{"compound": "rocksalt SrS", "method": "r2SCAN", "unit cell volume [Å³]": 221.1, "number of atoms in the cell": 8}
{"compound": "Li3CrO4", "space_group": "P2/c", "method": "r2SCAN+U", "unit cell volume [Å³]": 131.8, "number of formula units Z": 2}
{"compound": "Nb4CoSi", "space_group": "P4/mcc", "method": "r2SCAN", "unit cell volume [Å³]": 191.2, "number of atoms in the cell": 12}
{"compound": "CoSn", "space_group": "P6/mmm", "method": "r2SCAN", "unit cell volume [Å³]": 99.96, "number of formula units Z": 3}
{"compound": "ordered InP0.25As0.5Sb0.25", "space_group": "Amm2", "method": "PET-OMat-S (machine-learned potential)", "unit cell volume (16 atoms) [Å³]": 488.5}
{"compound": "ZrAgHg2", "space_group": "P4/mmm", "method": "PBE", "unit cell volume [Å³]": 84.92, "number of formula units Z": 1}
{"compound": "Ca2Cu5Al2", "space_group": "P4/mmm", "method": "optPBE-vdW", "unit cell volume (Z = 1) [Å³]": 161.2, "volume per atom [Å³]": 17.91}
{"compound": "UNi4As2", "space_group": "P42/mnm", "method": "r2SCAN", "unit cell volume (14 atoms) [Å³]": 196.4, "volume per atom [Å³]": 14.03}